crystal & space group & method & remark & result \\
\hline
Ga2NiHf & Cmcm, orthorhombic & DFT (PBEsol) & - & cell volume V (16 atoms) 236.8 Å³ \\
ScBaSb & P4/nmm, tetragonal & DFT (PBEsol) & - & cell volume V (Z = 2) 190.7 Å³ \\
MgSnSTe & R3m & DFT (LDA) & - & cell volume V (hexagonal axes, Z = 3) 288.2 Å³ \\
NbTaO5 & Pmn21, orthorhombic & SevenNet-l3i5 (machine-learned potential) & - & cell volume V (14 atoms) 201.7 Å³ \\
Na2InGaTe4 & Pmm2 & DFT (r2SCAN) & - & cell volume V (8 atoms) 288.7 Å³ \\
CoAuTe2 & P63/mmc, hexagonal & DFT (r2SCAN) & - & cell volume V 195.7 Å³; number of formula units Z 2 \\
1T-TiTe2 & P-3m1 & LAK & - & cell volume V (Z = 1) 92.16 Å³; volume per atom 30.72 Å³ \\
MoRh & P21/m & DFT (PBEsol) & doubtful: it relaxed to a cell whose proportions differ from the given one's by over 8% & cell volume V 56.99 Å³; number of formula units Z 2 \\